Computed values

ZrCo3Ga2 (space group P-3m1) | r²SCAN | magnetic moment 0.00 μB/formula unit
Zr2ReIn (space group Fm-3m) | r²SCAN | magnetic moment 0.00 μB/formula unit
KCoPbO4 (space group Pnma) | PBE+U | magnetic moment 0.00 μB/formula unit
InAlP2Se8 (space group P222) | optB86b-vdW | total spin moment 0.00 μB per formula unit